{"formula": "Pd2ScSb", "sg": "Fm-3m, No. 225", "xc": "r2SCAN", "unit cell volume (16 atoms) [Å³]": 283.2, "volume per atom [Å³]": 17.70}